DFT results

According to r²SCAN+U, LiInNpBr6 (P-31c, #163) has an EFG asymmetry parameter η at the Br site of 0.82, a size of the Br NMR quadrupolar coupling CQ of 83.5 MHz and a highest pure quadrupole resonance frequency of bromine of 46.2 MHz.

At the r²SCAN level, Ca2BiF2 (I4/mmm, #139) shows an EFG asymmetry parameter η at the F site of 0.00.